First-principles data

formula & space group & case & functional & remark & result \\
\hline
Tb3WO9B & No. 173 & Be_B, optimal growth conditions for forming the defect & r²SCAN with HSE06 band edges & - & defect formation energy ΔHD,q (q = +1, EF = EV) 1.94 eV; defect formation energy ΔHD,q (q = 0, EF = EV) 2.21 eV; defect formation energy ΔHD,q (q = -1, EF = EV) 3.46 eV \\
Cd2Cu2Ba2S5 & No. 12 & uniaxial [001] strain of +1% & PET-OMAD-S+D3(BJ) (machine-learned potential) & - & mean atomic volume 21.3 Å³ per atom \\
Nb12Mo3W & I4/mmm & - & r2SCAN meta-GGA & - & mean atomic volume 17.3 Å³ per atom \\
TaN(110)/1L-PtTe2 contact & - & - & r²SCAN+rVV10 with HSE06 band edges & the sheet didn't stay whole; this method failed a lab check: a barrier's change between two contacts, against spectra & φBn 0.808 eV; φBp -0.157 eV \\
MoBr3 & No. 193 & T = 600 K & r²SCAN+U+rVV10 & - & 50% quantile of the κL-weighted phonon frequency distribution for a 100 nm grain size 49 cm⁻¹; 90% quantile of the κL-weighted phonon frequency distribution for a 100 nm grain size 218 cm⁻¹ \\
Nb3TaS6 & No. 182 & - & r2SCAN meta-GGA & - & Ta-projected spin moment magnitude from a calculation with spin-orbit coupling 0.84 Bohr magnetons \\
X2-Y2SiO5 & C2/c & - & r2SCAN meta-GGA & - & average on-site harmonic force constant for yttrium 239 N/m; average on-site harmonic force constant for silicon 744 N/m; average on-site harmonic force constant for oxygen 261 N/m \\
TiO(001) on hexagonal CuAlO2(11-20) & - & - & r²SCAN+rVV10 & this method failed a lab check: work of separation & interface separation energy 1.80 J/m2 \\
Ti10ON & No. 2 & uniaxial [001] strain of +2% & PET-OMat-S (machine-learned potential) & - & energy relative to the unstrained structure 3.263 meV/atom; axial stress under uniaxial loading (tensile positive) 3.451 GPa \\
AgO2F6 & P-1 & at 1 GPa & DFT-LDA & - & net magnetization 0.11 Bohr magnetons per atom \\
CI3F3Ge & No. 12 & - & HSE06+D3(BJ) & - & calculated Eg^dir 2.812 eV \\
Ti3Co2Ga3 & P-62m & - & WC & - & density of states N(E) averaged over approximately EF ± 0.2 eV 0.542 states/eV per atom \\
PdAgSbSe3 & No. 19 & - & r²SCAN+rVV10 & - & Ag 4d PDOS per atom integrated over occupied states 9.8; mean energy of the filled silver 4d states measured from the valence band edge -3.92 eV; Pd 4d PDOS per atom integrated over occupied states 9.0; mean energy of the filled palladium 4d states measured from the valence band edge -2.88 eV; Sb 5s PDOS per atom integrated over occupied states 1.9; mean energy of the filled antimony 5s states measured from the valence band edge -8.65 eV \\
In4MgSr & No. 71 & - & r2SCAN meta-GGA & - & reflectivity at 450 nm 70 %; reflectivity at 550 nm 68 %; reflectivity at 633 nm 69 %; reflectivity at 650 nm 68 % \\
Ag2MgNiF6 & Fm-3m & - & r²SCAN+U & - & avg. Bader charge (Ag) 0.82 e; avg. Bader charge (Mg) 1.79 e; avg. Bader charge (Ni) 1.50 e; avg. Bader charge (F) -0.82 e \\
InAsS & No. 11 & (10-1) slab, S termination above As & r²SCAN+rVV10 & - & outward displacement of the outermost S atoms relative to the slab centre 0.04 Å \\
CsMoS2O8 & No. 147 & - & r²SCAN+U & - & net magnetization 0.18 T \\
ZrY2S5 & No. 62 & - & r²SCAN+rVV10 & - & mean atomic volume 20.2 Å³ per atom \\
Sc2CuNaCl8 & No. 2 & - & r2SCAN meta-GGA & - & r²SCAN bandgap excluding SOC 1.11 eV \\
MgBaO2 & No. 63 & - & r2SCAN meta-GGA & - & average Bader volume of Ba 23.1 Å3; average Bader volume of Mg 5.1 Å3; average Bader volume of O 17.3 Å3 \\
Pt4HfScGe2 & No. 38 & - & r2SCAN meta-GGA & - & Re εr at 633 nm wavelength 14; absorptive part ε2 of the complex permittivity for 633 nm light 20 \\
Al8Rh2Ir & No. 1 & N_i (q = 0), supercell size: 33 atoms, reference: pure elements & mBEEF & doubtful: it includes the strain energy of another functional's geometry & formation enthalpy 0.01 eV \\
Ga2S3 & No. 8 & (010) slab, 7.3 Å slab & DFT (PBEsol) & doubtful: the cells may differ in a second way, such as a distortion that only some of them made, so their differences needn't come from the stated change & surface EA 3.94 eV \\
Ga3CoSc & No. 221 & - & r2SCAN meta-GGA & - & density of states N(E) averaged over approximately EF ± 0.4 eV 0.441 states/eV per atom \\
TiNbN2 & P4/mmm & +0.8% biaxial strain in the (001) plane & DFT (PBEsol) & doubtful & energy relative to the unstrained structure 2.634 meV/atom \\
Au5Y & No. 189 & - & r2SCAN meta-GGA & - & Re εr at 633 nm wavelength -4.8; absorptive part ε2 of the complex permittivity for 633 nm light 13 \\
Sn3InSr4 & No. 25 & - & r2SCAN meta-GGA & metallic, and in good metals electrons carry most of the heat & Pugh's ductility index (B/G) 1.44; longitudinal sound velocity 3.73 km/s; transverse elastic wave velocity vt 2.24 km/s; Debye sound velocity vD 2.47 km/s; Debye temperature TD 225 K; amorphous limit of the lattice thermal conductivity 0.42 W m⁻¹ K⁻¹ \\
In6Mg6Sr & No. 71 & - & r2SCAN meta-GGA & - & wavelength at the reflectance minimum 740 nm; reflectance at the dip 71 % \\
Cu3PtSc4 & No. 166 & - & r2SCAN meta-GGA & - & Sc 3d PDOS per atom integrated over occupied states 1.9; Sc 3d-band center vs. EF (occupied states) -2.15 eV; Pt 5d PDOS per atom integrated over occupied states 9.0; Pt 5d-band center vs. EF (occupied states) -3.99 eV; Cu 3d PDOS per atom integrated over occupied states 9.7; Cu 3d-band center vs. EF (occupied states) -3.28 eV \\
Li2AlO(BO3) & P21/c & at 600 K & r2SCAN meta-GGA & - & phonon thermal conductivity in the a direction inside one 100 nm grain 2.5 W m⁻¹ K⁻¹; κL ∥ b (within one 100 nm grain) 3.9 W m⁻¹ K⁻¹; lattice thermal conductivity along the c axis within a single 100 nm grain 3.1 W m⁻¹ K⁻¹ \\
PuCm2O6 & No. 164 & - & r²SCAN+U & - & heat of formation -3.32 eV per atom \\
Lu(0001) on Cu(100) & - & - & r²SCAN+rVV10 & - & interface separation energy 3.37 J/m2; minimum distance across the interface d_min 2.56 Å; Φ(Lu) − Φ(Cu) -1.01 eV \\